Calculated properties

Pd₆Te [No. 166] by r2SCAN meta-GGA → unit cell volume (hexagonal axes) 333.9 Å³, number of formula units Z 3
CrGeRh₂ [No. 225] by r2SCAN meta-GGA → unit cell volume 219.8 Å³, number of atoms in the cell 16, volume per atom 13.74 Å³
As₂Cs₃LuS₈ [No. 2] by r²SCAN+rVV10 → unit cell volume 855.7 Å³, number of formula units Z 2, volume per atom 30.56 Å³
BNi₃P₂Ta₃ [No. 189] by r2SCAN meta-GGA → unit cell volume 219.8 Å³, number of formula units Z 2, volume per atom 12.21 Å³